First-principles data

| crystal | space group | method | result |
|---|---|---|---|
| SrC<sub>2</sub> | Pmna | r2SCAN | cell volume 102.5 Å³; number of atoms in the cell 6 |
| ordered Ta<sub>0.5</sub>Nb<sub>0.5</sub>C | I4<sub>1</sub>/amd | r2SCAN+SOC | cell volume 178.8 Å³; number of atoms in the cell 16; volume per atom 11.17 Å³ |
| Rb2InBiI6 | R-3 | MS-B86bl | cell volume (hexagonal axes) 1555 Å³; number of formula units Z 3 |
| AgSO<sub>4</sub> | Pnma | r2SCAN | cell volume 323.8 Å³; number of formula units Z 4 |